ZnIn2Se2S2 (space group P1)
functional: hybrid DFT (HSE06)
high-frequency dielectric constant: 5.94
refractive index: 2.44
Δn: 0.032
sub-bandgap reflectance: 0.175
electronic polarisability: 26.2 Å³ per formula unit

HfNbIn2 (space group P4/mmm)
functional: DFT (r2SCAN)
DOS at the Fermi level: 0.44 per eV per atom

trigonal HfPt4Se9Te (space group No. 156), (0001)-plane biaxial strain: +2.4%, cell clamped out of plane
functional: GFN1-xTB (tight binding)
remark: doubtful: it relaxed to a cell whose proportions differ from the given one's by over 8%
electronic density of states near the Fermi level (within about 0.4 eV): 0.614 states/eV per atom
elastic strain energy: 11.37 meV atom⁻¹
average in-plane normal stress (+ tensile, − compressive): 3.653 GPa

monoclinic La2Ru3B5 (space group No. 5)
functional: DFT (r2SCAN)
maximum ρλ over the transport axes: 59.6 ×10⁻¹⁶ Ω m²

tetragonal Ta2NiRuSn2 (space group No. 122), electrons in the conduction band
functional: HSE06 + SOC
Seebeck coefficient at room temperature and a carrier concentration of 1e+18 cm⁻³: -482 uV/K
Seebeck coefficient at room temperature and a carrier concentration of 1e+19 cm⁻³: -288 uV/K
Seebeck coefficient at room temperature and a carrier concentration of 1e+20 cm⁻³: -120 uV/K
Seebeck coefficient at room temperature and a carrier concentration of 1e+21 cm⁻³: -35 uV/K

orthorhombic CaCuPu2O8 (space group No. 65)
functional: DFT (r2SCAN)
calculated bandgap: 0.11 eV

orthorhombic TlBF4 (space group No. 62), positive charge carriers (holes)
functional: HSE06 + SOC
remark: The holes are so heavy that they may hop rather than move in bands, which the calculation assumes
Seebeck coefficient at 600 K and a carrier concentration of 1e+18 cm⁻³: 841 uV/K
Seebeck coefficient at 600 K and a carrier concentration of 1e+19 cm⁻³: 643 uV/K
Seebeck coefficient at 600 K and a carrier concentration of 1e+20 cm⁻³: 445 uV/K
Seebeck coefficient at 600 K and a carrier concentration of 1e+21 cm⁻³: 252 uV/K

monoclinic La2Ir2Ge (space group No. 15)
functional: DFT (r2SCAN)
reflectance at 450 nm: 47 %
reflectance at 550 nm: 47 %
reflectance at 633 nm: 50 %
reflectance at 650 nm: 51 %

Sr2AlGeAs (space group P21/m)
functional: r2SCAN+rVV10 and r2SCAN
conduction-band Fröhlich electron–phonon coupling constant: 0.635
stabilisation energy of the electron polaron: 13 meV
polaron-renormalized electron effective mass: 0.46 m₀
dimensionless Fröhlich hole–phonon coupling constant: 0.545
stabilisation energy of the hole polaron: 11 meV
m* (hole polaron): 0.25 m₀

rhombohedral CaSc2MgZn4 (space group No. 166)
functional: DFT (r2SCAN)
mean net atomic charge of Ca from Bader analysis: 1.28 e
mean net atomic charge of Sc from Bader analysis: 1.38 e
mean net atomic charge of Mg from Bader analysis: 1.53 e
mean net atomic charge of Zn from Bader analysis: -1.40 e

In40O60 glass, Mn_In defect, mean over sites, Fermi level at the valence band's top, against δ-Mn and tetragonal In
functional: DFT (r2SCAN)
remark: the same calculation in HSE06 failed its lab check; a learned potential made the glass; only 3 of 6 sites gave a value
defect formation energy (q = -1): 1.97 eV

NaCoNp2O8 (space group Cmmm)
functional: DFT (r2SCAN)
hole eff. mass (a direction): 12 m₀
hole effective mass along [001]: 16 m₀

monoclinic NaSbP2S6 (space group No. 4)
functional: DFT (r2SCAN)
remark: signs depend on the cell's orientation
second-order NLO tensor element d22: 39.4 pm/V
second-order NLO tensor element d16: 6.40 pm/V
second-order NLO tensor element d14: -3.91 pm/V
second-order NLO tensor element d23: 1.63 pm/V

monoclinic VRh (space group No. 10)
functional: DFT-PBEsol
electronic density of states near the Fermi level (within about 0.2 eV): 0.735 states/eV per atom

tetragonal Sr2CuO4 (space group No. 139)
functional: DFT (r2SCAN)
phonon energy at which the cumulative resistivity at 77 K reaches 50% of its total: 26 meV

Ba2Ta6O15(TeO3)2 (space group C2/m)
functional: r2SCAN shifted to the HSE06 gap
long-wavelength limit of the optical refractive index n∞: 2.04
high-frequency dielectric constant: 4.17
index of refraction n for 589 nm light: 2.09
Δn(λ → ∞): 0.084
refractive-index anisotropy at 589 nm: 0.094
Abbe number: 29

Mo2CrSi (space group P42/mmc)
functional: DFT (r2SCAN)
plasma frequency: 4.56 eV
root-mean-square Fermi velocity: 4.81 ×10⁵ m/s
electrical resistivity times electron MFP: 11.6 ×10⁻¹⁶ Ω m²
lowest Drude plasma frequency: 4.51 eV
largest principal plasma frequency: 4.65 eV
ρλ product along the best axis: 11.2 ×10⁻¹⁶ Ω m²

orthorhombic Na2Mg2RuH8 (space group No. 55)
functional: r2SCAN shifted to the HSE06 gap
direct optical absorption onset E_onset at 1 μm⁻¹: 4.81 eV
calculated energy difference ΔE (absorption onset minus band gap): 0.60 eV
direct optical absorption onset E_onset at 10 μm⁻¹: 5.61 eV
direct optical absorption coefficient α at λ = 589 nm: 0.00 per μm
ideal solar conversion efficiency of a 0.5 micron thick PV cell without phonon-assisted absorption: 0.0 %

tetragonal Cs2K2Mg4SbAs3 (space group No. 107)
functional: DFT (r2SCAN)
lowest Γ-point phonon frequency excluding acoustic modes (imaginary reported as negative): 49.86 cm⁻¹

ScHf2Sb (space group I-4)
functional: r2SCAN+rVV10
formation energy per atom: -0.54 eV atom⁻¹

CoAl2 (space group I4/mmm)
functional: DFT (r2SCAN)
cobalt electric field gradient (Vzz): -3.42 ×10²¹ V/m²
Co-site field-gradient asymmetry parameter: 0.00
unsigned quadrupole coupling constant (QCC) of Co: 34.7 MHz
highest Co NQR frequency: 7.44 MHz
aluminum electric field gradient (Vzz): -0.77 ×10²¹ V/m²
Al-site field-gradient asymmetry parameter: 0.00

LaIr2GaSi (space group I4mm)
functional: DFT (r2SCAN)
stiffness matrix element C11: 272 GPa
stiffness matrix element C12: 108 GPa
stiffness matrix element C13: 86.9 GPa
stiffness matrix element C33: 195 GPa
stiffness matrix element C44: 90.6 GPa
stiffness matrix element C66: 112 GPa

scheelite-type CaMoO4 (space group I41/a)
functional: DFT (r2SCAN)
largest phonon frequency in the Brillouin zone: 916 cm⁻¹
frequency of the highest longitudinal optical (LO) mode at the Γ point: 916 cm⁻¹
first moment of the normalized phonon density of states: 377 cm⁻¹
θD (from mean phonon frequency): 722 K
largest gap in the vibrational density of states (VDOS): 330 cm⁻¹
ZPE: 70.0 meV atom⁻¹
expt.: Debye temperature = 432.8 K (298 K, from elastic constants, Hill average from single-crystal elastic constants, ultrasonic pulse)

rhombohedral LaY2Pd2Al7 (space group No. 166)
functional: DFT (r2SCAN)
maximum ρλ over the transport axes: 28.0 ×10⁻¹⁶ Ω m²